Simulation summary

Crystal & Space group & Case & Theory & Remark & Result \\
\hline
GaCoRhHf & F-43m & shear strain of +2.4% between the [110] and [001] directions & SevenNet-l3i5 (machine-learned potential) & - & E$_{strained}$ − E$_{unstrained}$ 1.039 meV/atom; σ$_{shear}$ 0.936 GPa \\
BiLaO$_2$Se & P2$_1$/m & ε_[001] = +1.5%, uniaxial & DFT-PBEsol & - & E$_{strained}$ − E$_{unstrained}$ 1.528 meV/atom; uniaxial normal stress (compression negative) 1.579 GPa \\
Al$_5$ScN$_6$ & P-4m2 & (110) biaxial strain, ε = -1.6% & DFT-PBEsol & - & E$_{strained}$ − E$_{unstrained}$ 4.468 meV/atom; avg. in-plane stress (+ = tension) -4.062 GPa \\
GaHg$_2$AgTe$_4$ & I-42m & +2.4% equibiaxial strain in (001), other strain components zero & PET-OMAD-S+D3(BJ) (machine-learned potential) & - & E$_{strained}$ − E$_{unstrained}$ 10.81 meV/atom; avg. in-plane stress (+ = tension) 2.215 GPa \\
Ni$_2$TiHfSi$_2$ & R3m & -1.5% equibiaxial strain in (0001), other strain components zero & DFT-PBEsol & doubtful: two programs disagree under PBEsol & E$_{strained}$ − E$_{unstrained}$ 8.993 meV/atom \\
SrO & P6$_3$/mmc & +2% equibiaxial strain in (11-20), other strain components zero & rigid-ion Morse (force field) & - & E$_{strained}$ − E$_{unstrained}$ 7.601 meV/atom; avg. in-plane stress (+ = tension) 3.386 GPa \\
half-Heusler CoZrAs & - & (001) biaxial strain, ε = -2.4% & DFT (LDA) & - & E$_{strained}$ − E$_{unstrained}$ 21.27 meV/atom; avg. in-plane stress (+ = tension) -9.332 GPa \\
ZrS$_2$ & R-3m & (0001) biaxial strain, ε = +3% & MACE-MPA-0+D3(BJ) (machine-learned potential) & - & E$_{strained}$ − E$_{unstrained}$ 18.82 meV/atom; avg. in-plane stress (+ = tension) 4.081 GPa \\
rutile SnO$_2$ & P4$_2$/mnm & (100) biaxial strain, ε = -1% & SevenNet-l3i5 (machine-learned potential) & - & E$_{strained}$ − E$_{unstrained}$ 1.904 meV/atom; avg. in-plane stress (+ = tension) -2.423 GPa \\
Ga2SSe2 & Imm2 & +2% biaxial strain in the (001) plane & DFT-PBEsol & - & E$_{strained}$ − E$_{unstrained}$ 3.825 meV/atom; avg. in-plane stress (+ = tension) 1.381 GPa \\
Cu$_4$AuEr & F-43m & (001) biaxial strain, ε = -1.2% & CHGNet 0.3.0 (machine-learned potential) & - & E$_{strained}$ − E$_{unstrained}$ 1.383 meV/atom; avg. in-plane stress (+ = tension) -1.290 GPa \\
B-Ta$_2$O$_5$ & C2/c & under uniaxial strain of -4.5% in the [100] direction, other dimensions fixed & DFT (r2SCAN) & - & E$_{strained}$ − E$_{unstrained}$ 26.80 meV/atom; uniaxial normal stress (compression negative) -15.69 GPa \\
Ga$_2$AlP$_2$Sb & Cm & (100) biaxial strain, ε = -1% & AM05 & - & E$_{strained}$ − E$_{unstrained}$ 2.230 meV/atom; avg. in-plane stress (+ = tension) -1.554 GPa \\
PtSSe & C2/m & (100) biaxial strain, ε = +1.2% & rev-vdW-DF2 & - & E$_{strained}$ − E$_{unstrained}$ 3.455 meV/atom; avg. in-plane stress (+ = tension) 2.129 GPa \\
GaAlNP & R3m & -0.5% biaxial strain in the (0001) plane & MACE-MPA-0 (machine-learned potential) & - & E$_{strained}$ − E$_{unstrained}$ 0.444 meV/atom; avg. in-plane stress (+ = tension) -0.889 GPa \\
SrHfO3 & Cmcm & +2% uniaxial strain along [100] & PET-OMAD-S (machine-learned potential) & - & E$_{strained}$ − E$_{unstrained}$ 2.045 meV/atom; uniaxial normal stress (compression negative) 1.591 GPa \\